r2SCAN+rVV10 with HSE06 band edges predicts that hexagonal BaAgSb(0001)/hexagonal MoSe₂(0001) has a valence offset (film less substrate) of 1.64 eV and a conduction offset (film less substrate) of 0.593 eV.
r2SCAN+rVV10 with HSE06 band edges gives orthorhombic Ca₂SnO₄(010)/tetragonal SnO₂(101), fit 3 a valence offset (film less substrate) of 0.504 eV and a conduction offset (film less substrate) of 2.13 eV.